First-principles data

Compound, Symmetry, Functional, D(EF) [per eV per atom]
VCrIrAl, "F-43m, cubic", r²SCAN, 0.51
La2ScCu, P4mm, r²SCAN, 1.10
Ba5Cd2Sb5F, Cmcm, r2SCAN+rVV10, 0.045
MnFeAs, P-62m, r²SCAN, 0.40
CuAg2, "I4/mmm, tetragonal", r²SCAN, 0.27
Ca3Pd2Cu7, "R-3m, rhombohedral", r²SCAN, 0.42
Ag2Te3Se4, "C2/c, monoclinic", r2SCAN+rVV10, 0.35
ScCdSn, "Cmmm, orthorhombic", r²SCAN, 0.43